Calculated properties

O7 V2 Y2 (P-1), (01-1)-oriented surface, terminated by O over 2 V, from the bulk band edges / HSE06 / surface ionisation energy 5.90 eV
Mg3Nb2O8 (Cmce), (010) surface, ending in half a plane of MgO2 over 2 O, from the bulk band edges / r2SCAN / surface ionisation energy 7.70 eV
TlAgTe (Pnma), (100) surface, ending in Te over Ag, from the bulk band edges / r²SCAN+rVV10 / surface ionisation energy 5.06 eV
O24 P6 S1 Sr10 (P-3), (0001)-oriented surface, terminated by Sr over 3 O, from the bulk band edges / HSE06 / surface ionisation energy 4.57 eV